Br8 Ce2 Li1 Tl1 in P2/m was studied in r2SCAN+U, where its distance between the nearest lithium and bromine atoms equals 2.73 angstrom, its distance between the nearest cerium and bromine atoms equals 2.87 angstrom and its distance between the nearest thallium and bromine atoms equals 3.22 angstrom.

Cu1 Ga4 Pd2 Sr1 in R-3m was studied in DFT (r2SCAN), where its distance between the nearest copper and gallium atoms equals 2.56 angstrom, its distance between the nearest palladium and gallium atoms equals 2.59 angstrom and its distance between the nearest strontium and gallium atoms equals 3.22 angstrom.

Cs1 F8 Hg2 in Immm was studied in DFT (r2SCAN), where its distance between the nearest mercury and fluorine atoms equals 1.96 angstrom and its distance between the nearest cesium and fluorine atoms equals 3.03 angstrom.

Cl3 F1 Ge1 in Cmc21 was studied in r2SCAN+rVV10, where its distance between the nearest germanium and fluorine atoms equals 1.71 angstrom and its distance between the nearest germanium and chlorine atoms equals 2.10 angstrom.

Au1 Ga4 Pd1 Sr2 in Amm2 was studied in DFT (r2SCAN), where its distance between the nearest palladium and gallium atoms equals 2.58 angstrom, its distance between the nearest gold and gallium atoms equals 2.65 angstrom, its distance between the nearest strontium and palladium atoms equals 3.13 angstrom and its distance between the nearest strontium and gold atoms equals 3.17 angstrom.

Within DFT (r2SCAN), B1 Ge1 La2 Rh6 in Pmmn is found to have a distance between the nearest rhodium and boron atoms of 2.05 angstrom, a distance between the nearest rhodium and germanium atoms of 2.35 angstrom and a distance between the nearest lanthanum and rhodium atoms of 2.86 angstrom.

Within DFT (r2SCAN), Be1 S2 Zn1 in Cm is found to have a distance between the nearest beryllium and sulfur atoms of 2.10 angstrom and a distance between the nearest zinc and sulfur atoms of 2.30 angstrom.

Within r2SCAN+U, NaAlNpO5 in C2/c is found to have a distance between the nearest aluminum and oxygen atoms of 1.76 angstrom, a distance between the nearest neptunium and oxygen atoms of 2.04 angstrom and a distance between the nearest sodium and oxygen atoms of 2.31 angstrom.